First-principles data

Formula & Space group & Case & Theory & Result \\
\hline
Rb$_4$ZnSb$_2$ & #166 & T = 300 K & r2SCAN+rVV10 & frequency below which phonons contribute 50% of κ$_L$ in 100 nm grains 26 cm⁻¹; frequency below which phonons contribute 90% of κ$_L$ in 100 nm grains 58 cm⁻¹ \\
Li$_2$MgGeO$_4$ & #31 & T = 300 K & DFT-r2SCAN & frequency below which phonons contribute 50% of κ$_L$ in 100 nm grains 116 cm⁻¹; frequency below which phonons contribute 90% of κ$_L$ in 100 nm grains 311 cm⁻¹ \\
SrSO$_4$ & #14 & T = 300 K & DFT-r2SCAN & frequency below which phonons contribute 90% of κ$_L$ in 100 nm grains 165 cm⁻¹ \\
inverse spinel Mg$_2$SnO$_4$ & #74 & T = 300 K & DFT-r2SCAN & frequency below which phonons contribute 50% of κ$_L$ in 100 nm grains 112 cm⁻¹; frequency below which phonons contribute 90% of κ$_L$ in 100 nm grains 317 cm⁻¹ \\
CdSnAsP & #160 & T = 300 K & r2SCAN+rVV10 & frequency below which phonons contribute 50% of κ$_L$ in 100 nm grains 48 cm⁻¹; frequency below which phonons contribute 90% of κ$_L$ in 100 nm grains 104 cm⁻¹ \\
orthorhombic perovskite TbFeO$_3$ & - & T = 600 K & r2SCAN+U & frequency below which phonons contribute 50% of κ$_L$ in 100 nm grains 68 cm⁻¹; frequency below which phonons contribute 90% of κ$_L$ in 100 nm grains 325 cm⁻¹ \\
CuAlTeSe & Cc & at 300 K & DFT-r2SCAN & frequency below which phonons contribute 50% of κ$_L$ in 100 nm grains 46 cm⁻¹; frequency below which phonons contribute 90% of κ$_L$ in 100 nm grains 113 cm⁻¹ \\
Ba$_3$FeRhO$_6$ & #167 & T = 300 K & r2SCAN+U & frequency below which phonons contribute 50% of κ$_L$ in 100 nm grains 78 cm⁻¹; frequency below which phonons contribute 90% of κ$_L$ in 100 nm grains 247 cm⁻¹ \\
W$_3$MoSe$_2$S$_6$ & #156 & T = 300 K & r2SCAN+rVV10 & frequency below which phonons contribute 50% of κ$_L$ in 100 nm grains 109 cm⁻¹; frequency below which phonons contribute 90% of κ$_L$ in 100 nm grains 162 cm⁻¹ \\
RbGaS2 & C2/c & at 300 K & r2SCAN+rVV10 & frequency below which phonons contribute 50% of κ$_L$ in 100 nm grains 35 cm⁻¹; frequency below which phonons contribute 90% of κ$_L$ in 100 nm grains 177 cm⁻¹ \\
clinopyroxene SrMnGe$_2$O$_6$ & - & T = 300 K & r2SCAN+U & frequency below which phonons contribute 50% of κ$_L$ in 100 nm grains 72 cm⁻¹; frequency below which phonons contribute 90% of κ$_L$ in 100 nm grains 231 cm⁻¹ \\
Al(OH)3 & P212121 & at 300 K & DFT-r2SCAN & frequency below which phonons contribute 50% of κ$_L$ in 100 nm grains 141 cm⁻¹; frequency below which phonons contribute 90% of κ$_L$ in 100 nm grains 272 cm⁻¹ \\
CuBe$_2$GaTe$_4$ & #121 & T = 600 K & r2SCAN+rVV10 & frequency below which phonons contribute 50% of κ$_L$ in 100 nm grains 60 cm⁻¹; frequency below which phonons contribute 90% of κ$_L$ in 100 nm grains 115 cm⁻¹ \\
In$_4$SnSe$_8$ & #160 & T = 600 K & r2SCAN+rVV10 & frequency below which phonons contribute 50% of κ$_L$ in 100 nm grains 28 cm⁻¹; frequency below which phonons contribute 90% of κ$_L$ in 100 nm grains 86 cm⁻¹ \\
TbScO$_3$ & #62 & T = 300 K & DFT-r2SCAN & frequency below which phonons contribute 50% of κ$_L$ in 100 nm grains 75 cm⁻¹; frequency below which phonons contribute 90% of κ$_L$ in 100 nm grains 337 cm⁻¹ \\
cubic perovskite RbMgF3 & Pm-3m & at 600 K & DFT-r2SCAN & frequency below which phonons contribute 50% of κ$_L$ in 100 nm grains 117 cm⁻¹; frequency below which phonons contribute 90% of κ$_L$ in 100 nm grains 304 cm⁻¹ \\
Y$_2$Ag$_2$Se$_3$S & #8 & T = 300 K & DFT-r2SCAN & frequency below which phonons contribute 50% of κ$_L$ in 100 nm grains 44 cm⁻¹; frequency below which phonons contribute 90% of κ$_L$ in 100 nm grains 143 cm⁻¹ \\
Rh2O3(II)-type Fe2O3 & Pbcn & at 600 K & r2SCAN+U & frequency below which phonons contribute 50% of κ$_L$ in 100 nm grains 98 cm⁻¹; frequency below which phonons contribute 90% of κ$_L$ in 100 nm grains 263 cm⁻¹ \\
Co$_7$O$_2$(AsO$_6$)(AsO$_4$) & #74 & T = 600 K & r2SCAN+U & frequency below which phonons contribute 50% of κ$_L$ in 100 nm grains 78 cm⁻¹; frequency below which phonons contribute 90% of κ$_L$ in 100 nm grains 156 cm⁻¹ \\
barium tetragermanate-type BaSi$_4$O$_9$ & #150 & T = 600 K & DFT-r2SCAN & frequency below which phonons contribute 50% of κ$_L$ in 100 nm grains 139 cm⁻¹; frequency below which phonons contribute 90% of κ$_L$ in 100 nm grains 466 cm⁻¹ \\
Ba$_2$TaMoN$_5$ & #36 & T = 300 K & DFT-r2SCAN & frequency below which phonons contribute 50% of κ$_L$ in 100 nm grains 80 cm⁻¹; frequency below which phonons contribute 90% of κ$_L$ in 100 nm grains 208 cm⁻¹ \\
BaIn$_2$P$_2$ & #11 & T = 300 K & r2SCAN+rVV10 & frequency below which phonons contribute 50% of κ$_L$ in 100 nm grains 57 cm⁻¹; frequency below which phonons contribute 90% of κ$_L$ in 100 nm grains 108 cm⁻¹ \\
UBa$_{2}$K$_{3}$S$_{6}$ & C2/m & temp. 300 K & r2SCAN+rVV10 & frequency below which phonons contribute 50% of κ$_L$ in 100 nm grains 47 cm⁻¹; frequency below which phonons contribute 90% of κ$_L$ in 100 nm grains 229 cm⁻¹ \\
ZnGaSnSb3 & Imm2 & at 600 K & r2SCAN+rVV10 & frequency below which phonons contribute 50% of κ$_L$ in 100 nm grains 47 cm⁻¹; frequency below which phonons contribute 90% of κ$_L$ in 100 nm grains 96 cm⁻¹ \\
AsPO$_5$ & #19 & T = 300 K & DFT-r2SCAN & frequency below which phonons contribute 50% of κ$_L$ in 100 nm grains 112 cm⁻¹; frequency below which phonons contribute 90% of κ$_L$ in 100 nm grains 261 cm⁻¹ \\
Ag4Ni3Sb2O10 & C2/m & at 300 K & r2SCAN+U & frequency below which phonons contribute 50% of κ$_L$ in 100 nm grains 101 cm⁻¹; frequency below which phonons contribute 90% of κ$_L$ in 100 nm grains 224 cm⁻¹ \\
CrTiSbO$_6$ & #102 & T = 300 K & r2SCAN+U & frequency below which phonons contribute 50% of κ$_L$ in 100 nm grains 126 cm⁻¹; frequency below which phonons contribute 90% of κ$_L$ in 100 nm grains 312 cm⁻¹ \\
manganese carbonate & P2/c, no. 13 & at 300 kelvin & r2SCAN+U & frequency below which phonons contribute 50% of κ$_L$ in 100 nm grains 91 cm⁻¹; frequency below which phonons contribute 90% of κ$_L$ in 100 nm grains 239 cm⁻¹ \\
α-LiAlO$_2$ & - & T = 300 K & DFT-r2SCAN & frequency below which phonons contribute 50% of κ$_L$ in 100 nm grains 248 cm⁻¹; frequency below which phonons contribute 90% of κ$_L$ in 100 nm grains 495 cm⁻¹ \\
In5S5Br & Pmn21 & at 300 K & DFT-r2SCAN & frequency below which phonons contribute 50% of κ$_L$ in 100 nm grains 56 cm⁻¹; frequency below which phonons contribute 90% of κ$_L$ in 100 nm grains 184 cm⁻¹ \\
ThRb$_{2}$F$_{6}$ & P$\bar{6}$2m & temp. 300 K & DFT-r2SCAN & frequency below which phonons contribute 50% of κ$_L$ in 100 nm grains 60 cm⁻¹; frequency below which phonons contribute 90% of κ$_L$ in 100 nm grains 226 cm⁻¹ \\
BiInSeS2 & P21/m & at 300 K & r2SCAN+rVV10 & frequency below which phonons contribute 50% of κ$_L$ in 100 nm grains 35 cm⁻¹; frequency below which phonons contribute 90% of κ$_L$ in 100 nm grains 115 cm⁻¹ \\